[r2SCAN meta-GGA] Cs2KCo(CN)6 (P21/c): static dielectric constant ε_0 = 5.2
[r2SCAN and HSE06] Ba3InRuIrO9 (P63mc): static dielectric constant ε_0 = 21.9
[r2SCAN and r2SCAN+rVV10] GeSr4Te5 (#79): static dielectric constant ε_0 = 31.5
[r2SCAN meta-GGA] calcium tungsten oxide (CaWO4) (#141): static dielectric constant ε_0 = 7.8 [experimental value: CaWO4 (I41/a): static permittivity 10 (ceramic, microwave frequency, sintered 1150 C)]
[DFT (PBEsol)] CaSnO3 (Pnma): static dielectric constant ε_0 = 18.6 [experimental value: static permittivity 14 (ceramic)]
[DFT (PBEsol)] scheelite lutetium vanadate, -1.2% biaxial strain in the (110) plane: static dielectric constant ε_0 = 17.0
[DFT (PBEsol)] corundum-type indium sesquioxide, +1.5% biaxial strain in the (11-20) plane, other dimensions held (remark: doubtful): static dielectric constant ε_0 = 14.2
[r2SCAN+U and HSE06] lanthanum copper iron oxide (La2CuFeO6) (#12): static dielectric constant ε_0 = 30.3
[DFT (PBEsol)] zinc metasilicate (ZnSiO3) (#38): static dielectric constant ε_0 = 6.1
[r2SCAN meta-GGA] sodium barium arsenide (NaBaAs) (#216): static dielectric constant ε_0 = 10.3
[r2SCAN and r2SCAN+rVV10] MgCdSn2P4 (I-4): static dielectric constant ε_0 = 11.7
[r2SCAN+D4] barium cadmium fluoride (Ba2CdF6) (#164), on the lattice of Ba2MgF6: static dielectric constant ε_0 = 11.5
[r2SCAN and HSE06] lithium ruthenium oxide (Li3RuO4) (#13): static dielectric constant ε_0 = 19.6
[r2SCAN meta-GGA] calcium magnesium arsenide (Ca2Mg2As3) (#12): static dielectric constant ε_0 = 16.5
[r2SCAN meta-GGA] BaS2Sc2Se2 (#66): static dielectric constant ε_0 = 9.3
[r2SCAN meta-GGA] Bi2ClO4Pr (#123): static dielectric constant ε_0 = 32.4